{"compound": "tetragonal calcium thioaluminate (CaAl2S4)", "space_group": "I4/m, #87", "method": "mBEEF", "remark": "doubtful", "hole effective mass mh* harmonically averaged over directions [m₀]": 1.428}
{"compound": "monoclinic SnMgP2O8", "space_group": "C2/m, #12", "system": "biaxial ε∥ = -0.5%, (010) plane", "method": "r2SCAN", "remark": "doubtful", "hole effective mass mh* harmonically averaged over directions [m₀]": 2.022}
{"compound": "orthorhombic ScB3N4", "space_group": "Amm2, #38", "method": "r2SCAN", "hole effective mass mh* harmonically averaged over directions [m₀]": 1.097}
{"compound": "monoclinic C6N6Te3", "space_group": "P21/m, #11", "system": "cell parameters taken from C6N6Se3", "method": "r²SCAN+D3(BJ)", "hole effective mass mh* harmonically averaged over directions [m₀]": 0.490}
{"compound": "trigonal Zn5Cd3S4Se4", "space_group": "P3m1, #156", "system": "pressurized to 2 GPa", "method": "PBEsol", "hole effective mass mh* harmonically averaged over directions [m₀]": 0.344}
{"compound": "monoclinic ZrHfSeS5", "space_group": "Pm, #6", "method": "r²SCAN+D3(BJ)", "hole effective mass mh* harmonically averaged over directions [m₀]": 0.676, "isotropic shear modulus μ (Hill approximation) [GPa]": 24.28, "VRH Young's modulus [GPa]": 61.19, "Poisson's ratio (Hill)": 0.260}
{"compound": "orthorhombic PtSnO4", "space_group": "Fdd2, #43", "method": "MVS", "hole effective mass mh* harmonically averaged over directions [m₀]": 2.285}
{"compound": "rhombohedral NbCuO3", "space_group": "R-3, #148", "method": "PBEsol", "remark": "doubtful", "hole effective mass mh* harmonically averaged over directions [m₀]": 3.878}
{"compound": "RbBaSrO6I", "space_group": "R3", "method": "PBEsol", "remark": "doubtful", "hole effective mass mh* harmonically averaged over directions [m₀]": 3.144}
{"compound": "tetragonal Al2PbS4", "space_group": "I422, #97", "method": "optB88-vdW", "hole effective mass mh* harmonically averaged over directions [m₀]": 1.186, "isotropic shear modulus μ (Hill approximation) [GPa]": 21.87, "VRH Young's modulus [GPa]": 55.54, "elastic stiffness constant C11 [GPa]": 57.22, "elastic stiffness constant C12 [GPa]": 28.99}
{"compound": "triclinic GaAgP2Se5S", "space_group": "P1, #1", "method": "HLE17", "remark": "doubtful", "hole effective mass mh* harmonically averaged over directions [m₀]": 0.925}
{"compound": "NaHSe", "space_group": "Ama2", "method": "optB88-vdW", "remark": "doubtful", "hole effective mass mh* harmonically averaged over directions [m₀]": 0.991}
{"compound": "monoclinic GaSeBr7", "space_group": "Pc, #7", "system": "+2% strain along [100], no Poisson relaxation", "method": "r²SCAN+D3(BJ)", "remark": "doubtful", "hole effective mass mh* harmonically averaged over directions [m₀]": 4.024}
{"compound": "cubic OsSrRb2O6", "space_group": "Fm-3m, #225", "method": "LDA", "remark": "doubtful", "hole effective mass mh* harmonically averaged over directions [m₀]": 2.872}
{"compound": "orthorhombic lithium stannate (Li2SnO3)", "space_group": "Cmc21, #36", "method": "PBEsol", "hole effective mass mh* harmonically averaged over directions [m₀]": 1.278, "isotropic shear modulus μ (Hill approximation) [GPa]": 27.76, "VRH Young's modulus [GPa]": 72.24, "Poisson's ratio (Hill)": 0.301, "polycrystalline P-wave velocity [km/s]": 4.829}
{"compound": "monoclinic ZrIn2F6", "space_group": "C2/m, #12", "method": "r²SCAN+SOC", "hole effective mass mh* harmonically averaged over directions [m₀]": 0.950}